DFT results

Within PBEsol+SOC, VNbSc2Si2 (P-4m2) (remark: doubtful; another spin order may be lower) is found to have a net moment of 0.56 μB/formula unit.
Within GGA-PBE, Np2AsTe (P4/mmm) is found to have a net moment of 8.54 μB/formula unit.